{"formula": "MgHgZn₃Se₅", "sg": "R3m", "xc": "PBEsol", "unit cell volume (hexagonal axes) [Å³]": 729.5, "number of formula units Z": 3}
{"formula": "ZrBeB₄", "sg": "Cmmm", "xc": "r2SCAN", "unit cell volume [Å³]": 207.6, "number of formula units Z": 4}